Computed values

Formula, Symmetry, Case, Theory, Result
K2Co(HPO3)2·2H2O, C2/m, "(001) surface, ending in H over O", r2SCAN+U, local magnetic moment of the topmost Co atoms 2.64 μB
Cu3 Mg1 Ni4 O12, #204, -, r2SCAN+U, saturation magnetization 0.19 T; P(E_F) 100 %
AgBSe2, P-1, -, r2SCAN+rVV10, calculated direct band gap 1.72 eV
Pd2 Pt3 Zn3, #71, -, r2SCAN meta-GGA, EFG V_zz (Pd) 3.10 ×10²¹ V/m²; quadrupole asymmetry parameter for palladium 0.21; abs(C_Q) for Pd 49.4 MHz; highest nuclear quadrupole resonance frequency of palladium 14.7 MHz